DFT results

DD-RSH-CAM run on rhombohedral LiVCl6 (space group R-3) finished: theoretical DD-RSH-CAM direct–fundamental gap difference E_g,dir − E_g = 0.03 eV
DD-RSH-CAM with spin-orbit coupling run on tetragonal dibarium titanate (space group I4/mmm) finished: theoretical DD-RSH-CAM direct–fundamental gap difference E_g,dir − E_g = 0.11 eV